Calculated properties

At the r2SCAN+U+rVV10 level, WF5 (C2/c) shows an electron effective mass of 5.50 m₀.
According to r2SCAN+D4, Ba4 Br1 I1 P2 (P2/m) (remark: doubtful) has an electron effective mass of 0.47 m₀.
According to vdW-DF-cx, AgLuTe2 (R-3m) has an electron effective mass of 0.23 m₀.
According to r2SCAN, Ce2 K1 O8 Pa1 (P2/m) has an electron effective mass of 17.00 m₀.